## Hf₂OsIr₅ in I4/mmm, tetragonal
r2SCAN results
total magnetic moment: 0.00 μB per formula unit

## LaSbS3 in Pna21
r2SCAN results
total magnetic moment: 0.00 μB per formula unit

## Sr₃Os₂Tc₂O₁₂ in P4̄, tetragonal
r2SCAN results
total magnetic moment: 0.00 μB per formula unit

## Mg2HgIn2SnGe2P8 in P-4
r2SCAN results
total magnetic moment: 0.00 μB per formula unit

## CrFeCoSn in F4̄3m, cubic
MGGAC results
remark: doubtful: the cells may be in different spin or electronic states, so their differences needn't come from the stated change; another spin order may be lower
total magnetic moment: 5.60 μB per formula unit

## VSBr in P21/m
r2SCAN+rVV10 results
remark: the magnetic order is undecided
total magnetic moment: 2.00 μB per formula unit

## LaMnCoGe in R3m, rhombohedral
r2SCAN results
remark: another spin order may be lower
total magnetic moment: 3.03 μB per formula unit

## glaserite-type K₃HoV₂O₈
r2SCAN results
remark: 4f moments left out
total magnetic moment: 0.00 μB per formula unit

## MnNi in P4/mmm
LAK results
total magnetic moment: 5.0 μB per formula unit

## RbCrH₂O in C2, monoclinic
r2SCAN results
total magnetic moment: 0.00 μB per formula unit

## NaNbO(SeO3)2 in Cmc21
r2SCAN+rVV10 results
total magnetic moment: 0.00 μB per formula unit

## CsRh₂P₂ in I4/mmm, tetragonal
r2SCAN results
total magnetic moment: 0.00 μB per formula unit